First-principles data

According to HSE06 with spin–orbit coupling, hole transport in bismuth oxide (Bi2O3) (#14) has a Seebeck coefficient at 600 K and a carrier concentration of 1e+18 cm⁻³ of 692 μV/K, a Seebeck coefficient at 600 K and a carrier concentration of 1e+19 cm⁻³ of 494 μV/K, a Seebeck coefficient at 600 K and a carrier concentration of 1e+20 cm⁻³ of 297 μV/K and a Seebeck coefficient at 600 K and a carrier concentration of 1e+21 cm⁻³ of 107 μV/K. According to HSE06 with spin–orbit coupling, hole transport in Ba3Nb2O9Sr (#164) has a Seebeck coefficient at 600 K and a carrier concentration of 1e+18 cm⁻³ of 834 μV/K, a Seebeck coefficient at 600 K and a carrier concentration of 1e+19 cm⁻³ of 635 μV/K, a Seebeck coefficient at 600 K and a carrier concentration of 1e+20 cm⁻³ of 437 μV/K and a Seebeck coefficient at 600 K and a carrier concentration of 1e+21 cm⁻³ of 240 μV/K.